Calculated properties

According to r²SCAN+U, Ca7NiIr2O12 [R32] has a one-dimensional rms displacement of Ca atoms at 0 K of 0.048 Å, a one-dimensional rms displacement of Ni atoms at 0 K of 0.047 Å, a one-dimensional rms displacement of Ir atoms at 0 K of 0.026 Å and a one-dimensional rms displacement of O atoms at 0 K of 0.059 Å.
At the DFT-r2SCAN level, RbBS₃ [P2₁/c, #14] shows a one-dimensional rms displacement of Rb atoms at 0 K of 0.060 Å, a one-dimensional rms displacement of B atoms at 0 K of 0.061 Å and a one-dimensional rms displacement of S atoms at 0 K of 0.058 Å.
At the DFT-r2SCAN level, PbPa2O6 [P-3m1] shows a one-dimensional rms displacement of Pb atoms at 0 K of 0.037 Å, a one-dimensional rms displacement of Pa atoms at 0 K of 0.025 Å and a one-dimensional rms displacement of O atoms at 0 K of 0.060 Å.
At the DFT-r2SCAN level, GdY3V4O16 [C222] shows a one-dimensional rms displacement of Gd atoms at 0 K of 0.031 Å, a one-dimensional rms displacement of Y atoms at 0 K of 0.035 Å, a one-dimensional rms displacement of V atoms at 0 K of 0.037 Å and a one-dimensional rms displacement of O atoms at 0 K of 0.061 Å.